Calculated properties

According to DFT-r2SCAN, GaTi2V2Se8 (space group Imm2) has a net magnetic moment of 0.00 μB per formula unit.